r²SCAN predicts that LaTaP2 (R-3m, no. 166) has a unit-cell volume (hexagonal axes) of 246.3 Å³ and a number of formula units Z of 3.